First-principles data

CsTa₈B₂Te₈ (space group P4/m) was studied in r²SCAN, where its cell volume V (Z = 1) equals 507.3 Å³.
Within PBEsol, hexagonal YPt$_2$Ni$_3$ (space group P6/mmm, no. 191) is found to have a unit-cell volume (6 atoms) of 90.03 Å³.
Within PBE, rock-salt barium selenide (space group Fm$\bar{3}$m, no. 225) is found to have a volume of the unit cell of 295.0 Å³ and a number of atoms in the cell of 8.
trigonal In$_2$TeSe (space group P3m1, no. 156) was studied in PET-OMat-S+D3(BJ) (machine-learned potential), where its volume of the unit cell equals 257.3 Å³ and its number of formula units Z equals 2.